Computed values

rev-vdW-DF2 predicts that H2 Mg2 O3 (P-3m1) has a unit cell volume (7 atoms) of 59.97 Å³.
r²SCAN predicts that Cd4 Mg2 Na3 P5 (P3m1) has a unit cell volume (Z = 1) of 310.8 Å³.
r²SCAN gives Ag2 Hf1 (P4/nmm) a volume of the unit cell of 113.3 Å³ and a number of atoms in the cell of 6.
r²SCAN predicts that Er1 F1 Te1 (P4/nmm) has a unit cell volume of 126.2 Å³ and a number of formula units Z of 2.
r2SCAN+rVV10 predicts that As4 Cd4 Si1 (I41/amd) has a unit cell volume of 861.5 Å³ and a number of atoms in the cell of 36.
HSE06 gives Al1 As2 Ga4 P3 (R3m) a unit cell volume (hexagonal axes) of 642.0 Å³ and a number of formula units Z of 3.
BLYP+D3(BJ) gives LiN3 (lithium azide) (R-3m) a unit-cell volume (hexagonal axes, 12 atoms) of 129.6 Å³ and a volume per atom of 10.80 Å³.
r2SCAN+rVV10 gives Na1 O4 V2 (C2/c) a volume of the conventional unit cell (28 atoms) of 322.0 Å³ and a volume per atom of 11.50 Å³.
HSE06 predicts that Cu2 Ga1 Mn1 Te4 (I-42m) has a unit cell volume of 451.7 Å³ and a number of formula units Z of 2.
HSE06 predicts that As4 Ga3 In2 Sb1 (Imm2) has a unit cell volume of 523.7 Å³ and a number of atoms in the cell of 20.
r²SCAN predicts that Br1 O4 Sc3 (P21/m) has a cell volume V of 239.4 Å³ and a number of formula units Z of 2.
EAM (force field) gives Co1 Fe3 Ni12 (Amm2) a unit cell volume (32 atoms) of 353.4 Å³ and a volume per atom of 11.05 Å³.